Crystal & Symmetry & Method & Result \\
\hline
TaNbCo6 & Fm-3m & PET-OMat-S (machine-learned potential) & unit-cell volume 385.8 Å³; number of formula units Z 4 \\
Mg2ZnO3 & P-3m1 & r2SCAN meta-GGA & cell volume V 56.64 Å³; number of formula units Z 1 \\